First-principles data

Crystal, Symmetry, Theory, Remark, Result
Nd2US5, Pnma, r2SCAN meta-GGA, -, elastic constant (C44) 45.4 GPa; elastic constant (C55) 40.1 GPa; elastic constant (C66) 42.5 GPa
C11b Al2Fe, -, r2SCAN meta-GGA, -, elastic constant (C11) 228 GPa; elastic constant (C12) 47.2 GPa; elastic constant (C13) 90.9 GPa; elastic constant (C33) 227 GPa; elastic constant (C44) 180 GPa; elastic constant (C66) 145 GPa
Co8Pd, #139, r2SCAN meta-GGA, -, elastic constant (C11) 352 GPa; elastic constant (C12) 70.2 GPa; elastic constant (C13) 168 GPa; elastic constant (C33) 279 GPa; elastic constant (C44) 143 GPa; elastic constant (C66) 56.7 GPa
AlCa2Sn2, #12, r2SCAN meta-GGA, -, elastic constant (C11) 63.2 GPa; elastic constant (C12) 37.6 GPa; elastic constant (C13) 20.7 GPa; elastic constant (C22) 69.8 GPa; elastic constant (C23) 32.6 GPa; elastic constant (C33) 87.6 GPa
GaIn6Mg5, #71, r2SCAN meta-GGA, -, elastic constant (C44) 14.7 GPa; elastic constant (C55) 18.8 GPa; elastic constant (C66) 13.4 GPa
AuBa6NPt2, #146, r2SCAN meta-GGA, -, elastic constant (C11) 43.1 GPa; elastic constant (C12) 23.6 GPa; elastic constant (C13) 21.2 GPa; elastic constant (C33) 47.0 GPa; elastic constant (C44) 11.5 GPa; elastic constant (C14) -1.0 GPa
CoGeTa, #216, r2SCAN meta-GGA, -, elastic constant (C11) 354 GPa; elastic constant (C12) 132 GPa; elastic constant (C44) 118 GPa
Co3NiAlGe3, R3, r2SCAN meta-GGA, -, elastic constant (C11) 320 GPa; elastic constant (C12) 126 GPa; elastic constant (C13) 115 GPa; elastic constant (C33) 305 GPa; elastic constant (C44) 87.9 GPa; elastic constant (C14) 0.9 GPa
MgMoPt6, P4/mmm, r2SCAN meta-GGA, -, elastic constant (C11) 343 GPa; elastic constant (C12) 191 GPa; elastic constant (C13) 188 GPa; elastic constant (C33) 332 GPa; elastic constant (C44) 124 GPa; elastic constant (C66) 133 GPa
Ca4CuRh, #15, r2SCAN meta-GGA, -, elastic constant (C44) 12.2 GPa; elastic constant (C55) 16.4 GPa; elastic constant (C66) 6.2 GPa; elastic constant (C15) 3.5 GPa; elastic constant (C25) 2.7 GPa; elastic constant (C35) -3.8 GPa
W4O4(PO4)5, Cc, r2SCAN+U, -, elastic constant (C44) 54.0 GPa; elastic constant (C55) 36.1 GPa; elastic constant (C66) 43.9 GPa; elastic constant (C15) -11.8 GPa; elastic constant (C25) 11.5 GPa; elastic constant (C35) 12.0 GPa
Bi4P6Se18, #2, r2SCAN+rVV10, -, elastic constant (C44) 10.7 GPa; elastic constant (C55) 15.8 GPa; elastic constant (C66) 15.0 GPa; elastic constant (C14) 1.1 GPa; elastic constant (C15) -0.6 GPa; elastic constant (C16) 1.2 GPa
C3Nb2Zr2, #12, r2SCAN meta-GGA, -, elastic constant (C11) 358 GPa; elastic constant (C12) 117 GPa; elastic constant (C13) 135 GPa; elastic constant (C22) 405 GPa; elastic constant (C23) 95.7 GPa; elastic constant (C33) 408 GPa
CaGeO5Pd, #15, r2SCAN meta-GGA, elastically unstable, elastic constant (C11) 185 GPa; elastic constant (C12) 80.0 GPa; elastic constant (C13) 57.3 GPa; elastic constant (C22) 283 GPa; elastic constant (C23) 83.4 GPa; elastic constant (C33) 197 GPa
HfRuGa5, P4/mmm, r2SCAN meta-GGA, -, elastic constant (C11) 205 GPa; elastic constant (C12) 49.3 GPa; elastic constant (C13) 101 GPa; elastic constant (C33) 199 GPa; elastic constant (C44) 57.2 GPa; elastic constant (C66) 29.3 GPa
FeSi3Y, #107, r2SCAN meta-GGA, -, elastic constant (C11) 214 GPa; elastic constant (C12) 77.2 GPa; elastic constant (C13) 85.5 GPa; elastic constant (C33) 233 GPa; elastic constant (C44) 71.7 GPa; elastic constant (C66) 81.8 GPa
DyVB4, Pbam, r2SCAN meta-GGA, -, elastic constant (C11) 509 GPa; elastic constant (C12) 73.4 GPa; elastic constant (C13) 104 GPa; elastic constant (C22) 510 GPa; elastic constant (C23) 113 GPa; elastic constant (C33) 371 GPa
NaCo2(SO3)2(OH)·H2O, #2, r2SCAN+U+rVV10, -, elastic constant (C45) 2.5 GPa; elastic constant (C46) 1.3 GPa; elastic constant (C56) -7.6 GPa
Ba2In2O10SSi3, #29, r2SCAN meta-GGA, -, elastic constant (C11) 188 GPa; elastic constant (C12) 64.6 GPa; elastic constant (C13) 68.8 GPa; elastic constant (C22) 115 GPa; elastic constant (C23) 58.1 GPa; elastic constant (C33) 144 GPa
AgY3Zn2, #123, r2SCAN meta-GGA, -, elastic constant (C11) 99.5 GPa; elastic constant (C12) 52.1 GPa; elastic constant (C13) 49.9 GPa; elastic constant (C33) 99.4 GPa; elastic constant (C44) 41.5 GPa; elastic constant (C66) 44.0 GPa
Mg2O7Ta2, #2, r2SCAN meta-GGA, -, elastic constant (C45) -22.0 GPa; elastic constant (C46) 13.8 GPa; elastic constant (C56) -7.7 GPa
C28H32Br2CuN8O2, #2, r2SCAN+rVV10, -, elastic constant (C45) 2.0 GPa; elastic constant (C46) 0.4 GPa; elastic constant (C56) 0.3 GPa
CrFeSi2Y, #119, r2SCAN meta-GGA, -, elastic constant (C11) 207 GPa; elastic constant (C12) 110 GPa; elastic constant (C13) 79.2 GPa; elastic constant (C33) 218 GPa; elastic constant (C44) 99.9 GPa; elastic constant (C66) 114 GPa
BaLaFe2O6, P4/mmm, r2SCAN+U, -, elastic constant (C11) 273 GPa; elastic constant (C12) 121 GPa; elastic constant (C13) 123 GPa; elastic constant (C33) 280 GPa; elastic constant (C44) 110 GPa; elastic constant (C66) 113 GPa